DFT results

Formula	Symmetry	Theory	Result
Pa2Se4Br	Ima2	r2SCAN+rVV10	N(EF) including spin-orbit coupling 0.48 per eV per atom
Ni2RhIr2	P-3m1	r²SCAN	N(EF) including spin-orbit coupling 1.11 per eV per atom; cohesion energy calculated with SO coupling 5.38 eV/atom
AcRuOsSi2	I-4m2	r²SCAN	N(EF) including spin-orbit coupling 0.33 per eV per atom
TlCeFeS3	Cmcm	r2SCAN+rVV10	N(EF) including spin-orbit coupling 0.20 per eV per atom
La5Ir19P12	P-62m	r²SCAN	N(EF) including spin-orbit coupling 0.41 per eV per atom; cohesion energy calculated with SO coupling 5.86 eV/atom
Ti4IrC2	Cmcm	r²SCAN	N(EF) including spin-orbit coupling 0.37 per eV per atom; cohesion energy calculated with SO coupling 6.60 eV/atom
Ag2SnBi	P4/mmm	r²SCAN	N(EF) including spin-orbit coupling 0.39 per eV per atom
Sr2Pd2Pb	C2/c	r²SCAN	N(EF) including spin-orbit coupling 0.55 per eV per atom
AgMgSn2Se4	P2/m	r²SCAN	N(EF) including spin-orbit coupling 0.18 per eV per atom
Hf2Ir3Al	P63/mmc	r²SCAN	N(EF) including spin-orbit coupling 0.67 per eV per atom; cohesion energy calculated with SO coupling 6.78 eV/atom
Sn4As3Se	Cmmm	r2SCAN+rVV10	N(EF) including spin-orbit coupling 0.36 per eV per atom
Mg14FeBi	P-6m2	r²SCAN	N(EF) including spin-orbit coupling 0.41 per eV per atom